First-principles data

compound & symmetry & system & functional & remark & result & experiment \\
\hline
Hf2InN & R3m & - & PBEsol & - & electronic density of states near the Fermi level (within about 0.2 eV) 0.362 states/eV per atom; Fermi-surface average of vF 4.837 10⁵ m/s; polycrystalline shear modulus in the Voigt-Reuss-Hill approximation 97.70 GPa; E_Hill 242.2 GPa; directionally averaged bare plasma frequency 3.896 eV; in-plane Drude plasma frequency 4.253 eV & - \\
AlBiTe & #36 & - & OFR2 & - & electronic density of states near the Fermi level (within about 0.2 eV) 0.217 states/eV per atom & - \\
(010) MoV surface & #59 & 13.0 Å slab & PBEsol & - & electronic density of states near the Fermi level (within about 0.2 eV) 0.988 states/eV per atom & - \\
CuGa2Ta & #123 & - & LDA & - & electronic density of states near the Fermi level (within about 0.2 eV) 0.222 states/eV per atom; Fermi-surface average of vF 7.552 10⁵ m/s & - \\
Sr2IrAuIn4 & Amm2 & (010) surface, 6.7 Å film & LDA & doubtful & electronic density of states near the Fermi level (within about 0.2 eV) 0.632 states/eV per atom & - \\
(010) Nb2Ta surface & #65 & 6.9 Å slab & r²SCAN+SOC & - & electronic density of states near the Fermi level (within about 0.2 eV) 1.326 states/eV per atom & - \\
(100) InRh2Sn surface & #139 & 8.7 Å slab & HSE06 & - & electronic density of states near the Fermi level (within about 0.2 eV) 0.372 states/eV per atom & - \\
(001) GaIrSc surface & #62 & 15.0 Å slab & rMS-RPBEl & - & electronic density of states near the Fermi level (within about 0.2 eV) 0.584 states/eV per atom & - \\
orthorhombic tungsten diphosphide & - & - & PBEsol & - & electronic density of states near the Fermi level (within about 0.2 eV) 0.181 states/eV per atom & - \\
Mn2OsSi & #47 & - & PBEsol & doubtful & electronic density of states near the Fermi level (within about 0.2 eV) 0.575 states/eV per atom; Fermi-surface average of vF 2.547 10⁵ m/s; spin polarization around the Fermi energy 80.09 %; polycrystalline shear modulus in the Voigt-Reuss-Hill approximation 144.4 GPa; E_Hill 365.7 GPa; highest spin moment of any atom 2.662 μB & - \\
BaPt2As & I-42d & at 0.5 GPa & LDA & doubtful & electronic density of states near the Fermi level (within about 0.2 eV) 0.320 states/eV per atom & - \\
MgCoIrSn & F-43m & +1.5% biaxial strain in the (110) plane & PBEsol & - & electronic density of states near the Fermi level (within about 0.2 eV) 0.465 states/eV per atom; Fermi-surface average of vF 4.080 10⁵ m/s; spin polarization around the Fermi energy 42.48 %; highest spin moment of any atom 0.406 μB; orbital magnetic moment μL of the most magnetic species 0.009 μB; strain energy 5.520 meV/atom & - \\
face-centered cubic metallic silver & - & (110) plane strained biaxially by -0.75% & r²SCAN & - & electronic density of states near the Fermi level (within about 0.2 eV) 0.256 states/eV per atom; Fermi-surface average of vF 14.77 10⁵ m/s; directionally averaged bare plasma frequency 9.364 eV; directionally averaged resistivity–mean free path product 8.486 10⁻¹⁶ Ω m²; strain energy 0.867 meV/atom; avg. in-plane stress (+ = tension) -1.197 GPa & unstrained Ag (Fm-3m): plasma energy = 9 eV \\
SnGe7C2 & I-4m2 & +2% biaxial strain in the (100) plane & r²SCAN+D3(BJ) & doubtful & electronic density of states near the Fermi level (within about 0.2 eV) 0.176 states/eV per atom & - \\
AuPdSc2 & #123 & - & WC & - & electronic density of states near the Fermi level (within about 0.2 eV) 0.808 states/eV per atom; Fermi-surface average of vF 4.863 10⁵ m/s & - \\
CoCuTi & #129 & - & PBEsol & - & electronic density of states near the Fermi level (within about 0.2 eV) 0.782 states/eV per atom; spin polarization around the Fermi energy -35.13 %; highest spin moment of any atom 0.602 μB; total energy with respect to the Cmcm structure 74.82 meV/atom & - \\
Ti4VGe3 & I4/mcm & (101) surface, 4.4 Å film & r²SCAN & - & electronic density of states near the Fermi level (within about 0.2 eV) 1.105 states/eV per atom & - \\
Ni2AuSn2 & P3m1 & at 12 GPa & BLYP & - & electronic density of states near the Fermi level (within about 0.2 eV) 0.420 states/eV per atom & - \\
NiSiTa & #216 & pressure: 10 GPa & WC & - & electronic density of states near the Fermi level (within about 0.2 eV) 0.713 states/eV per atom; Fermi-surface average of vF 3.929 10⁵ m/s & - \\
C5NbSi3Ta & #156 & pressure: 4.5 GPa & LDA & doubtful: the average over energy may be far from the value at the Fermi level itself, and can even change the other way & electronic density of states near the Fermi level (within about 0.2 eV) 0.355 states/eV per atom & - \\
GaInY & #156 & in the unit cell of LaInGa & BEEF-vdW & - & electronic density of states near the Fermi level (within about 0.2 eV) 0.456 states/eV per atom; Fermi-surface average of vF 5.596 10⁵ m/s & - \\
AlCd8 & #139 & - & HSE03 & - & electronic density of states near the Fermi level (within about 0.2 eV) 0.309 states/eV per atom & - \\
ordered ScTe0.5Se1.5 & #115 & in the unit cell of Y2TeSe3 & PBEsol & - & electronic density of states near the Fermi level (within about 0.2 eV) 0.247 states/eV per atom & - \\
HNiTe2 & #31 & - & LAK & - & electronic density of states near the Fermi level (within about 0.2 eV) 0.264 states/eV per atom & - \\